First-principles data

Task: estimate the r2SCAN result for Sn2MnLu (space group Pbam, No. 55).
Answer: conventional cell volume 1057 Å³, number of formula units Z 12 and volume per atom 22.02 Å³

Q: What does rVV10 give for ZrSSe (space group Cm, No. 8)?
A: The unit-cell volume (24 atoms) is 591.4 Å³ and the volume per atom is 24.64 Å³.

Q: What does r2SCAN+rVV10 give for Pb2TiO6 (space group P2/c)?
A: The unit-cell volume (36 atoms) is 443.9 Å³.

Q: What does PBE+D3(BJ) give for Bi2Sb2S3Se3 (space group P1, No. 1)?
A: The cell volume is 258.9 Å³, the number of formula units Z is 1 and the volume per atom is 25.89 Å³.

Task: estimate the PBEsol result for SnPd2Au (space group P-6m2, No. 187) (remark: doubtful: it relaxed to a cell whose proportions differ from the given one's by over 8%).
Answer: unit cell volume (4 atoms) 69.18 Å³ and volume per atom 17.29 Å³

Q: What does PBE give for Y2SSe2 (space group P-6m2)?
A: The unit cell volume (5 atoms) is 150.3 Å³ and the volume per atom is 30.07 Å³.

Q: What does PET-OMAD-S (machine-learned potential) give for Zr3ScSb2P2 (space group Cm, No. 8)?
A: The cell volume (Z = 2) is 330.4 Å³.

Task: estimate the SevenNet-l3i5 (machine-learned potential) result for Pb5S3Se2 (space group R-3m, No. 166).
Answer: cell volume V (hexagonal axes) 848.4 Å³ and number of formula units Z 3

Task: estimate the PET-OMAD-S (machine-learned potential) result for InP.
Answer: volume of the conventional unit cell (8 atoms) 203.4 Å³ and volume per atom 25.42 Å³

Task: estimate the PBEsol result for ZnBaF4 (space group Cmc21, No. 36).
Answer: unit cell volume (24 atoms) 355.4 Å³

Task: estimate the r2SCAN result for Cs2GaAlTi2O8 (space group P21).
Answer: unit-cell volume 519.7 Å³, number of atoms in the cell 28 and volume per atom 18.56 Å³

Task: estimate the PBEsol result for Zn2PdMg (space group P4/mmm, No. 123).
Answer: volume of the unit cell 58.90 Å³, number of atoms in the cell 4 and volume per atom 14.72 Å³

Task: estimate the HISS result for Cu3N (space group Pm-3m, No. 221).
Answer: unit cell volume (4 atoms) 55.31 Å³

Task: estimate the HSE06 result for GaB3P3Sb (space group Cm, No. 8).
Answer: conventional cell volume (Z = 2) 241.4 Å³

Q: What does SevenNet-l3i5+D3(BJ) (machine-learned potential) give for AgLi3H4 (space group R-3m, No. 166)?
A: The unit cell volume (hexagonal axes) is 205.3 Å³ and the number of formula units Z is 3.

Task: estimate the vdW-DF3-opt2 result for Pt2B (space group P63/mmc, No. 194).
Answer: cell volume 76.86 Å³ and number of formula units Z 2

Q: What does PBEsol give for Cu3Na3P2Se7S (space group P1, No. 1)?
A: The cell volume V is 362.4 Å³, the number of formula units Z is 1 and the volume per atom is 22.65 Å³.

Q: What does r2SCAN+rVV10 give for PdCs2As2 (space group Cmcm, No. 63)?
A: The unit-cell volume is 630.8 Å³ and the number of atoms in the cell is 20.

Task: estimate the r2SCAN result for Al2Y6O (space group Fm-3m, No. 225).
Answer: cell volume V (Z = 4) 875.1 Å³

Q: What does r2SCAN+rVV10 give for Ru2HfTe6 (space group Pm, No. 6)?
A: The volume of the unit cell (18 atoms) is 454.0 Å³ and the volume per atom is 25.22 Å³.

Task: estimate the r2SCAN+rVV10 result for Hf3Se2S (space group P-62m, No. 189).
Answer: cell volume 110.5 Å³ and number of formula units Z 1

Task: estimate the r2SCAN result for Ti19S20 (space group Cm, No. 8).
Answer: unit cell volume (Z = 2) 1190 Å³

Q: What does SevenNet-0 (machine-learned potential) give for Al4Ni2TaTi (space group Pmm2, No. 25) (remark: doubtful: it relaxed to a cell whose proportions differ from the given one's by over 8%)?
A: The unit cell volume (8 atoms) is 115.8 Å³ and the volume per atom is 14.48 Å³.

Task: estimate the r2SCAN result for Ta6CrMo5 (space group Immm).
Answer: unit-cell volume (Z = 2) 391.9 Å³

Q: What does r2SCAN give for Ti5TaC4 (space group P3m1, No. 156)?
A: The unit-cell volume (10 atoms) is 124.4 Å³ and the volume per atom is 12.44 Å³.

Task: estimate the LAK result for NbP (space group I41md, No. 109).
Answer: volume of the conventional unit cell (Z = 4) 132.4 Å³

Q: What does r2SCAN+rVV10 give for WRh2O7 (space group P21/c, No. 14)?
A: The unit cell volume (Z = 4) is 428.8 Å³.

Task: estimate the HSE06+D3 result for Cd2SeS (space group I-42d, No. 122).
Answer: volume of the conventional unit cell 416.6 Å³ and number of formula units Z 4

Q: What does PBEsol give for WGe2 (space group I4/mmm, No. 139)?
A: The unit cell volume is 89.58 Å³ and the number of formula units Z is 2.

Q: What does r2SCAN give for Zr6Cu16Al7 (space group Fm-3m)?
A: The unit cell volume (Z = 4) is 1672 Å³.

Task: estimate the MACE-MPA-0 (machine-learned potential) result for R8 Ge (space group R-3, No. 148).
Answer: unit cell volume (hexagonal axes) 518.4 Å³ and number of atoms in the cell 24

Q: What does r2SCAN give for Rh3IrRu2Zr2 (space group Fmmm, No. 69)?
A: The cell volume is 489.1 Å³, the number of atoms in the cell is 32 and the volume per atom is 15.28 Å³.